Calculated properties

Task: estimate the r2SCAN+rVV10 result for P63/mmc Hf(10-11) on I-4 Cu2ZnSnSe4(100) (remark: this method failed a lab check: work of separation).
Answer: work of separation 2.82 J/m²